First-principles data

tetragonal SnCd₂GeN₄ in No. 82
functional: HSE
volume of the conventional unit cell (16 atoms): 227.3 Å³

L21 GaFe₂V
functional: MS2
cell volume (16 atoms): 180.7 Å³
volume per atom: 11.29 Å³

monoclinic NbZr₂CN in No. 5
functional: r²SCAN+SOC
unit cell volume (20 atoms): 282.5 Å³

NaAgHfCl6 in P-31c
functional: r²SCAN+rVV10
unit cell volume (18 atoms): 450.9 Å³
volume per atom: 25.05 Å³

orthorhombic C₁₀H₄F₂O₂S in No. 62
functional: r²SCAN+D3(BJ)
cell volume V: 842.8 Å³
number of atoms in the cell: 76
volume per atom: 11.09 Å³

GeSnS3Se in Pm
functional: DFT-LDA
unit-cell volume: 125.6 Å³
number of formula units Z: 1
volume per atom: 20.93 Å³

Mg3Sc4Al in P4/mmm
functional: GGA-PBEsol
cell volume (8 atoms): 172.7 Å³
volume per atom: 21.59 Å³

cubic Zr-Ni-Sn compound ZrNi₄Sn in No. 216
functional: GGA-PBEsol
unit cell volume (Z = 4): 319.4 Å³